Simulation summary

With hybrid DFT (HSE06), we obtain for triclinic Ba(OH)Br·4H2O (P-1) a calculated electronic band gap of 5.67 eV.